DFT results

crystal	symmetry	functional	remark	result
Ce2In	P63/mmc	r²SCAN+rVV10	-	cell volume V 176.3 Å³; number of formula units Z 2
tetragonal Gd4ThCN4	I4/mmm	r²SCAN	-	cell volume V (20 atoms) 323.2 Å³; volume per atom 16.16 Å³
rhombohedral RbV(CO3)2	R-3m	r²SCAN+rVV10	-	cell volume V (hexagonal axes) 369.6 Å³; number of atoms in the cell 30
rhombohedral Ba2PdTe	R-3m	r²SCAN	-	cell volume V (hexagonal axes) 471.1 Å³; number of atoms in the cell 12
orthorhombic GdCoNi4	Cmmm	GGA-PBEsol	-	cell volume V 157.9 Å³; number of atoms in the cell 12
YMg2ZrAu4	P4/mmm	r²SCAN	-	cell volume V (Z = 1) 156.9 Å³
Pt2SSe3	Pm	GFN1-xTB (tight binding)	doubtful: it relaxed to a cell whose proportions differ from the given one's by over 8%	cell volume V 115.5 Å³; number of formula units Z 1
Ti6Zn2Al3In	I4mm	GGA-PBEsol	-	cell volume V 380.9 Å³; number of atoms in the cell 24; volume per atom 15.87 Å³
rhombohedral GeHF3	R3m	rev-vdW-DF2	-	cell volume V (hexagonal axes) 228.0 Å³; number of formula units Z 3
monoclinic ZrTiS6	Pm	HSE06+D3	-	cell volume V (8 atoms) 148.7 Å³
SrCaCuH6	P63mc	GGA-PBEsol	-	cell volume V (Z = 2) 181.6 Å³
monoclinic SnSeTe	C2/m	GGA-PBEsol	-	cell volume V 328.6 Å³; number of formula units Z 4